When Ca2Pt5Cu2In (P4/mbm) is calculated with r2SCAN, the Drude plasma frequency is 3.66 eV, the Fermi velocity v_F (rms) is 4.74 ×10⁵ m/s, the ρλ is 19.2 ×10⁻¹⁶ Ω m², the minimum plasma frequency is 3.23 eV, the maximum plasma energy ħω_p is 4.38 eV and the best-axis ρλ is 14.0 ×10⁻¹⁶ Ω m².